Computed values

DFT (r2SCAN) gives tetragonal Rh₂PdAl₃ in P4/mmm, No. 123 a unit cell volume (6 atoms) of 81.41 Å³ and a volume per atom of 13.57 Å³.
DFT (PBEsol) predicts that hexagonal HfPdSb in P-62m, No. 189 has a unit cell volume (9 atoms) of 171.1 Å³.
HISS predicts that InGaMgSe4 in R3m has a unit cell volume (hexagonal axes, 21 atoms) of 535.2 Å³.
DFT (r2SCAN) gives tetragonal Hf₃TaZn₂ in P4/mmm, No. 123 a unit cell volume (Z = 1) of 111.9 Å³.
DFT (PBEsol) predicts that orthorhombic Hf₃GeN in Cmcm, No. 63 has a unit cell volume (Z = 4) of 315.3 Å³ and a volume per atom of 15.77 Å³.
r2SCAN+D3(BJ) predicts that hexagonal InTe in P-6m2, No. 187 has a unit cell volume (8 atoms) of 287.9 Å³.
PET-OMat-S (machine-learned potential) gives rhombohedral Mg₃IrO₆ in R-3, No. 148 a unit cell volume (hexagonal axes, Z = 6) of 672.5 Å³.
DFT (PBEsol) gives monoclinic Zn₄SSeTe₂ in Cm, No. 8 a unit cell volume of 388.6 Å³ and a number of formula units Z of 2.
r2SCAN+rVV10 predicts that monoclinic Sn₂PbGeSe₂Te₂ in Pm, No. 6 has a unit cell volume (Z = 1) of 234.0 Å³ and a volume per atom of 29.25 Å³.
DFT (r2SCAN) predicts that TiCoGa4Ge in P4/mmm has a unit cell volume of 106.3 Å³ and a number of atoms in the cell of 7.
DFT (r2SCAN) predicts that monoclinic Na₂MnTiSe₄ in P2/m, No. 10 has a unit cell volume of 173.1 Å³ and a number of atoms in the cell of 8.
DFT-LDA gives monoclinic Ru₂CoPtSi₈ in P2/m, No. 10 a unit cell volume of 170.5 Å³, a number of atoms in the cell of 12 and a volume per atom of 14.21 Å³.
DFT (PBEsol) gives orthorhombic In₄AlP₅ in Imm2, No. 44 a unit cell volume of 485.8 Å³, a number of formula units Z of 2 and a volume per atom of 24.29 Å³.
DFT (PBE) gives cubic Ti₄P₃ in I-43d, No. 220 a unit cell volume of 409.4 Å³ and a number of formula units Z of 4.
DFT (r2SCAN) predicts that cubic Nb₆BiSb in Pm-3, No. 200 has a unit cell volume (Z = 1) of 150.1 Å³.
RPBE gives zinc-blende GaP in F-43m a unit cell volume of 171.4 Å³ and a number of atoms in the cell of 8.
optB88-vdW predicts that Ge2Sb2Te5 in Cm has a unit cell volume of 601.3 Å³, a number of atoms in the cell of 18 and a volume per atom of 33.41 Å³.
DFT (r2SCAN) gives hexagonal SrAuGe in P6₃/mmc, No. 194 a unit cell volume of 152.8 Å³, a number of atoms in the cell of 6 and a volume per atom of 25.46 Å³.
HSEsol gives triclinic Sr₁₆CaZn₇P₁₆ in P1, No. 1 a unit cell volume (Z = 1) of 1007 Å³ and a volume per atom of 25.17 Å³.
r2SCAN+rVV10 predicts that zircon-type DyVO₄ has a unit cell volume of 315.8 Å³ and a number of atoms in the cell of 24.
vdW-DF3-opt2 predicts that monoclinic Cd₃AsCl₃ in Pm, No. 6 has a unit cell volume (7 atoms) of 207.4 Å³.
DFT (PBEsol) gives Ba2Sr2Bi2O in I4/mmm a unit cell volume (14 atoms) of 475.0 Å³.
DFT (PBE) gives orthorhombic Li₂SiS₃ in Cmc2₁, No. 36 a unit cell volume (24 atoms) of 477.8 Å³ and a volume per atom of 19.91 Å³.
DFT (PBEsol) predicts that trigonal YFe₂O₆ in P-31m, No. 162 has a unit cell volume (9 atoms) of 98.23 Å³.